First-principles data

Bi2O6TiZn in P4mm, #99 by r2SCAN+rVV10 -> me* 0.44 m0
ordered Hg0.5Zn0.5Te in R3m, #160 by r2SCAN+rVV10 (remark: without LO-TO splitting) -> ω_max(Γ) 175 cm⁻¹
Ni12AlAs3 in P4/mmm by DFT (r2SCAN) -> ρ × λ (worst axis) 31.9 ×10⁻¹⁶ Ω m²
Al3CuRh4 in Pmmm, #47 by DFT (r2SCAN) -> Rh-4d N(EF) per eV per Rh atom 0.59, Cu-3d N(EF) per eV per Cu atom 0.53, Al-3p N(EF) per eV per Al atom 0.10